formula	space group	case	method	remark	result
Hg₂NI	P6₃/mmc	constrained to the Hg₂NBr lattice	DFT (r2SCAN)	-	calculated Eg (direct) 1.354 eV
Ca2AgAuAs2	P-6m2	(11-20) surface, 8.8 Å film	DFT (LDA)	-	surface EA 3.67 eV
Rb2OsBr4Cl2	C2/m	-	r²SCAN+rVV10	-	TN 45 K; mean-field ordering temperature 64 K; paramagnetic Curie–Weiss temperature -71 K; magnon bandwidth 17 meV; maximum spin wave speed c_max 13 km s⁻¹; slowest magnon speed 6.5 km s⁻¹
C₆H₂₄I₂N₄O₂	P2₁/c	-	r²SCAN+rVV10	-	effective electron mass at 4° to the a* axis 0.66 mₑ; me* along b 1.0 mₑ; electron mass 4° off the c-axis 1.6 mₑ
zinc blende MgSe	-	conduction-band electrons	r²SCAN + spin-orbit coupling	-	S (300 K, doping 1e+18 cm⁻³) -298 μV/K; S (300 K, doping 1e+19 cm⁻³) -124 μV/K; S (300 K, doping 1e+20 cm⁻³) -32 μV/K
Pd₃Cu	I4/mmm	(111) face	DFT (r2SCAN)	-	work function 4.92 eV
Al₂O₃ covered by crystalline TiN, interfacial oxygen 4.5 nm⁻²	-	-	DFT (r2SCAN)	a learned potential made the glass; this method failed its lab check	effective work function (EWF) 5.508 eV
Ir5RhSi4	C2/m	+2.4% biaxial strain in the (001) plane	PET-OMat-S (machine-learned potential)	-	lowest q = 0 optical phonon frequency ν_opt (minus sign if imaginary) 69.49 cm⁻¹
Sn₂GeSe₃	Immm	-	hybrid DFT (HSE06)	-	calculated band gap with SOC 0.08 eV
C₁₂H₁₄O₄Zn	Cc	-	r²SCAN+rVV10	-	mean Bader atomic volume of zinc 11.0 Å³; mean Bader atomic volume of hydrogen 6.8 Å³; mean Bader atomic volume of carbon 6.9 Å³; mean Bader atomic volume of oxygen 16.5 Å³
HfTa₂Si₂	P4/mbm	-	DFT (r2SCAN)	-	calculated density 12.21 g/cm3; mean nearest-neighbour distance 2.558 Å; lattice parameter a 6.823 Å; lattice parameter c 3.484 Å; average nearest-neighbor distance at the 4-coordinate Hf site 2.696 Å
Mg₂B₃	R3̄m	-	DFT (r2SCAN)	-	calculated band gap 0.00 eV
Hf₂V₃Ir	R3̄m	-	DFT (r2SCAN)	-	(1/ρ)(dρ/dT) at 300 K 0.39 % per K; resistivity ρ at T = 77 K 2.0 micro-ohm cm; lowest 8 nm nanowire resistivity among the three axes at 300 K 34 micro-ohm cm; current-weighted electron mean free path at 300 K 14 nm; Drude relaxation time at 300 K 27 fs; electronic thermal conductivity κe at 300 K estimated using the Wiedemann-Franz law 40 W/(m·K)
CoSbO₄	Cmmm	-	hybrid DFT (HSE06)	-	calculated min. direct gap 2.29 eV; calculated band gap with SOC 2.31 eV; calculated smallest same-k valence-to-conduction gap with SOC 2.31 eV
glassy Al–Y–Ca–O–N (27.5 at.% Al, 10.3 at.% Y, 5.2 at.% Ca, 47.3 at.% O and 9.7 at.% N)	-	-	DFT (r2SCAN)	a learned potential made the glass	static relative permittivity εr 12.2
Ag₂HgSiTeS₃	Cm	-	HSE06 + spin-orbit coupling	-	Seebeck coefficient α at 600 K without doping -522 μV/K; Seebeck coefficient α at 900 K without doping -356 μV/K